DFT results

At the r²SCAN with spin–orbit coupling level, free carriers (electrons) in β-BaB$_4$O$_7$ shows a maximum S²σ/τ at 300 K of 9.9 ×10¹⁰ W/(m K² s) and a maximum S²σ/τ at 600 K of 18 ×10¹⁰ W/(m K² s). According to revM11, Mg2V2O7 (space group C2/m) has a calculated direct band gap of 9.806 eV. At the HSE06 level, a neutral Ba vacancy in BaMg2Ag4 (space group I4/mmm) (28-atom cell, from the pure elements) (remark: doubtful: it includes the strain energy of another functional's geometry) shows a ΔE$_f$ of 2.27 eV. According to HSE06, Ca$_4$NF$_5$ (space group Immm) has an ε$_∞$ of 2.65, a refraction index of 1.63, a refractive index anisotropy (Δn) of 0.093, a reflectance in the transparent region below the gap of 0.057 and an electronic polarizability α$_e$ of 12.6 Å³ per formula unit. According to r²SCAN, a randomly mixed alloy of (Cu$_{0.9375}$Au$_{0.0625}$)$_2$O (space group Pn$\bar{3}$m) has an enthalpy of formation of -0.46 eV per atom. According to r²SCAN, the point defect $\mathrm{Ni_{Pt}}$ in ZrPtSi (space group P6$_3$mc) (1 in 12) has a density of states within about 0.4 eV of the Fermi energy of 0.241 states/eV per atom. According to r²SCAN, In$_6$C$_3$N$_2$ (space group R$\bar{3}$m) has a calculated band-gap energy of 0.00 eV. At the r²SCAN+rVV10 with HSE06 band edges level, interstitial S in CsPrS2 (space group R-3m) (in the growth that favours it most) shows a defect formation energy at mid-gap of 1.21 eV. At the r²SCAN+rVV10 level, CdIn$_2$Se$_2$S$_2$ (space group F$\bar{4}$3m) shows an enthalpy of formation of -0.75 eV per atom. At the r²SCAN level, Mg$_2$Cu$_3$Zn (space group P6$_3$/mmc) shows an average atomic basin volume of magnesium from Bader analysis of 6.2 Å³, an average atomic basin volume of copper from Bader analysis of 18.7 Å³ and an average atomic basin volume of zinc from Bader analysis of 17.7 Å³. At the HSE06 level, MoBO3 (space group R-3c) shows a calculated minimum direct band gap of 3.32 eV and a calculated E$_g$ (with SOC) of 3.09 eV. According to r²SCAN+rVV10 with HSE06 band edges, a PbS (110)/Bi$_2$O$_2$Se (103) heterostructure has a barrier height for holes going from the film to the substrate of 0.848 eV.